Computed values

Crystal; Space group; Theory; T_m (universal MLIP) [K]; Heat of fusion by a universal potential [kJ/mol]; Volume change on melting (universal potential) [%]; measured
rhombohedral LaAlO3; R-3c; PET-MAD, by thermodynamic integration; 2059; 100.0; 30.7; melting point = 2040 °C (rhombohedral perovskite, single crystal, strip furnace)
tetragonal In5Pd4Ni; P4/mmm, tetragonal; PET-OMat, by thermodynamic integration; 810; 94; 7.9; -
ScIrB2; Pnma; PET-MAD, by thermodynamic integration; 1866; 116.4; 9.6; -
Ta3Co2Si; Fd-3m; PET-OMat, by thermodynamic integration; 1500; 97.2; 2.7; -